[r²SCAN] SrBiAsO6 (space group P312): cell volume V = 128.1 Å³, number of formula units Z = 1
[r²SCAN] Zr3Ru3SiP2 (space group P-62m): cell volume V = 138.7 Å³, number of atoms in the cell = 9